DFT results

r²SCAN predicts that Ag₆Zn₅Sn [P2/m] has a hull distance of 70 meV/atom, an E_coh per atom of 2.29 eV/atom, a DOS at the Fermi level of 0.25 per eV per atom, a Sommerfeld parameter γ from the bare DOS at E_F of 7.0 mJ/(mol K²), a D_calc of 9.16 g/cm3 and a formation energy E_f calculated with spin–orbit coupling (SOC) of 0.027 eV/atom.
PBEsol+DMFT gives In3V2NiSe6 [P-62m] a Sommerfeld coefficient γ of 63.37 mJ/(mol K²).
r2SCAN+rVV10 gives NiZrTe₂ [Cmce] a hull distance of 14 meV/atom, an E_coh per atom of 4.77 eV/atom, a DOS at the Fermi level of 0.21 per eV per atom, a Sommerfeld parameter γ from the bare DOS at E_F of 1.96 mJ/(mol K²), a D_calc of 6.80 g/cm3 and a formation energy E_f calculated with spin–orbit coupling (SOC) of -0.790 eV/atom.
r²SCAN predicts that Mg6Zn2In [Immm] has a hull distance of 30 meV/atom, an E_coh per atom of 1.81 eV/atom, a DOS at the Fermi level of 0.34 per eV per atom, a Sommerfeld parameter γ from the bare DOS at E_F of 7.29 mJ/(mol K²) and a D_calc of 3.47 g/cm3.
r²SCAN gives RbKAgF₆ [Cm] a phonon contribution to the entropy (T = 50 K) of 37.8 J/(mol K), a phonon contribution to the entropy (T = 100 K) of 104.4 J/(mol K), a phonon contribution to the entropy (T = 200 K) of 211.5 J/(mol K), a phonon contribution to the entropy (T = 298 K) of 287.1 J/(mol K), a phonon contribution to the entropy (T = 600 K) of 433.8 J/(mol K) and a phonon contribution to the entropy (T = 1000 K) of 546.3 J/(mol K).
r²SCAN gives BaLaAu4 [I-4m2] a hull distance of 82 meV/atom, an E_coh per atom of 4.05 eV/atom, a DOS at the Fermi level of 0.54 per eV per atom, a Sommerfeld parameter γ from the bare DOS at E_F of 7.68 mJ/(mol K²), a D_calc of 10.92 g/cm3 and a formation energy E_f calculated with spin–orbit coupling (SOC) of -0.775 eV/atom.
r2SCAN+DMFT at 600 K with a fixed double counting gives TiAl₃C₃ [P6₃/mmc] a share of the density of states projected onto magnetic ions at the poorer gap edge in dynamical mean-field theory (0 if there is no gap or a wide band sets it) of 0.00 % and an electronic heat capacity coefficient by DMFT of 3.78 mJ/(mol K²).
r²SCAN predicts that Y8RhGa3 [P63mc] has a hull distance of 8 meV/atom, an E_coh per atom of 4.48 eV/atom, a DOS at the Fermi level of 0.09 per eV per atom, a Sommerfeld parameter γ from the bare DOS at E_F of 2.4 mJ/(mol K²) and a D_calc of 5.49 g/cm3.